Simulation summary

Calculations on Zn<sub>2</sub>GaSbN<sub>4</sub> (space group I-4) with r²SCAN+rVV10 yield a total magnetic moment per formula unit of 0.00 μB.